First-principles data

* ZrFe₄Pt [F4̄3m]: r2SCAN magnitude of the Zr spin magnetic moment with spin-orbit coupling 0.47 Bohr magnetons, magnitude of the Fe spin magnetic moment with spin-orbit coupling 2.69 Bohr magnetons, magnitude of the Pt spin magnetic moment with spin-orbit coupling 0.36 Bohr magnetons, total spin magnetization with SOC 9.94 μB per formula unit
* Ti3ON3 [I-43m]: r2SCAN with the coupling to phonons r2SCAN electronic specific heat coefficient γ, including any spin-orbit correction 5.13 mJ/(mol K²)
* ordered Cs₁.₅K₀.₅ZnCl₄ [P3̄m1]: r2SCAN+rVV10 average electron effective mass 0.43 m_0
* Ba₃BiAs₄ [Immm], +1.5% uniaxial strain along [001]: HSE06 mean atomic volume 33.9 Å3/atom
* BaLa8Ir5 [C2/m]: r2SCAN total spin magnetization with SOC 0.38 μB per formula unit
* HfPdSb [Pnma], dilute Se solute: r2SCAN (remark: it replaces Sb; with a chemical potential of -0.64 eV for the replaced atom) solution energy relative to the elemental solute -0.19 eV
* Hg₂ZnS₃ [Cmc2₁]: r2SCAN+rVV10 calculated density 6.70 g/cm3, decomposition energy (negative if stable) 32 meV per atom, E_coh 2.52 eV atom⁻¹
* Cu₅AlO₃S [P1]: r2SCAN+rVV10 mean atomic volume 11.5 Å3/atom
* benitoite-type KCaP₃O₉: r2SCAN highest electromechanical coupling k² in the thickness-shear mode 0.6 %, maximum effective transverse piezoelectric coefficient e_31,f 0.12 C/m2, maximum energy harvesting figure of merit 0.3 GPa
* Hf₃As₂(001) [Pnma]: r2SCAN γ_surf 1.62 J/m^2
* WC/O-terminated diamond(110) interface: r2SCAN with HSE06 band edges (remark: this method failed its lab check) electron Schottky barrier 3.02 eV, hole Schottky barrier 2.27 eV
* YAg₃S₃ [R3̄]: r2SCAN square root of the per-axis mean-square displacement (MSD) of Ag at 298 K 0.208 angstrom, square root of the per-axis mean-square displacement (MSD) of Y at 298 K 0.113 angstrom, square root of the per-axis mean-square displacement (MSD) of S at 298 K 0.123 angstrom
* amorphous HfSiO4, Ti on Si's site: HSE06 (remark: this method failed its lab check; a learned potential made the glass; the carrier often lies away from the defect) standard deviation of the thermodynamic transition level ε(+1/0) with respect to the VBM, over sites 0.13 eV
* ordered Mg₀.₈Cd₀.₂S [I4̄m2], Cr incorporated on the Mg sublattice (Cr_Mg), site 4e at 0 0 0.4: r2SCAN with HSE06 band edges ZPL energy for electron capture by the +1 charge state 2.14 eV, Franck–Condon shift for electron capture at charge +1 0.54 eV, mean phonon energy ħω for electron capture at q = +1 38 meV, lower-bound Huang-Rhys factor for capture of an electron by the defect with charge +1 13.9, classical ΔE_b for nonradiative electron capture at charge +1 1.21 eV, photoluminescence peak energy for radiative recombination of a conduction-band electron with the defect in charge state +1 1.61 eV
* Zr₂SiAsTe₂ [P4̄m2]: r2SCAN+rVV10 unscreened intraband plasma energy 3.84 eV, lowest principal unscreened plasma frequency 1.18 eV, lowest plasmon frequency 17.79 eV, absorptance averaged over the solar spectrum in the opaque limit 57 %, visible light transmission (VLT) through a 10 nm film 30 %, hyperbolic bandwidth 0.65 eV
* LaFe₂SiC [Cmcm], double counting: fixed, bands: pbesol, kelvin: 600: PBEsol+DMFT at 600 K with a fixed double counting, paramagnetic paramagnetic DMFT band gap 0.0 eV, DMFT quasiparticle mass enhancement m*/m_b 1.90, DMFT-calculated electronic heat capacity coefficient per f.u. 35.0 mJ/(mol K²), maximum single-axis long-lived local moment of the paramagnetic phase from DMFT 0.80 Bohr magnetons, largest equal-time local moment along one axis in DMFT 1.94 Bohr magnetons
* Li₂Tl₃InBr₆ [C2/m]: r2SCAN r2SCAN gap without SOC 1.94 eV
* ordered Mg₀.₇₅Zn₀.₂₅O [Pm3̄m]: r2SCAN pressure derivative of the band gap 32.8 meV/GPa, calculated volume deformation potential of the band gap a_V -5.68 eV, calculated volume deformation potential of the minimum direct band gap -9.28 eV, modulus of hydrostatic compression 173 GPa
* ordered Cs₀.₅K₀.₃₇₅Na₀.₁₂₅F [R3̄m]: r2SCAN E above hull 57 meV per atom, E_coh 3.68 eV atom⁻¹, calculated density 3.91 g/cm3
* Hf₄CrCN₄ [I4mm]: MS0 density of electronic states g(E) within roughly 0.2 eV on either side of the Fermi level 0.273 states/eV per atom, spin polarization near the Fermi level 3.61 %, maximum spin magnetic moment on a single atom 2.702 Bohr magnetons
* MgCd2S3 [Imm2], holes: r2SCAN + SOC peak relaxation-time-normalized power factor at 300 K 18 ×10¹⁰ W/(m K² s), peak relaxation-time-normalized power factor at 600 K 48 ×10¹⁰ W/(m K² s), peak relaxation-time-normalized power factor at 900 K 76 ×10¹⁰ W/(m K² s)
* Hf₃ZrCN₃ [Pm3̄m]: r2SCAN DOS(E_F) (with SOC) 0.27 per eV per atom, SOC-corrected cohesive energy 7.45 eV atom⁻¹
* InGa₃AsBi₃ [Amm2], +1% biaxial strain in the (001) plane: MACE-MPA-0+D3(BJ) (machine-learned potential) softest optical mode frequency at q = 0 (negative if unstable) 32.57 1/cm
* pyrophyllite dehydroxylate (Al₂Si₄O₁₁), +1.5% uniaxial strain along [010]: r2SCAN+D3(BJ) softest optical mode frequency at q = 0 (negative if unstable) 94.39 1/cm